Calculated properties

Task: estimate the r²SCAN, harmonic, at constant volume result for SrSb in P-6m2.
Answer: harmonic heat capacity at 298 K by r2SCAN 48.8 J/(mol K)

Task: estimate the PET-OMAD-S (machine-learned potential) result for tetragonal In<sub>2</sub>GaP<sub>3</sub> in I-4m2, No. 119.
Answer: lowest optical phonon at the zone centre (negative if imaginary) 63.00 cm⁻¹, mean linear thermal expansion coefficient at 300 K 4.275 10⁻⁶/K, mean Grüneisen parameter at 300 K 0.561, heat capacity at constant pressure at 300 K 135.00 J/(mol K) and entropy at 298.15 K 184.80 J/(mol K)

Task: estimate the GGA-PBEsol result for tetragonal AgAl in I4<sub>1</sub>/amd, No. 141.
Answer: lowest optical phonon at the zone centre (negative if imaginary) 103.9 cm⁻¹, mean linear thermal expansion coefficient at 300 K 20.50 10⁻⁶/K, thermal expansion coefficient across the c axis at 300 K 17.68 10⁻⁶/K, thermal expansion coefficient along the c axis at 300 K 26.14 10⁻⁶/K, mean Grüneisen parameter at 300 K 2.576 and heat capacity at constant pressure at 300 K 50.16 J/(mol K)

Task: estimate the GGA-PBEsol result for hexagonal Be in P6<sub>3</sub>/mmc, No. 194 (under 3 GPa).
Answer: entropy at 298.15 K 8.361 J/(mol K)
Measurements on Be (hcp, P63/mmc) at ambient pressure find a standard entropy of 9.499 J/(mol K) (298 K).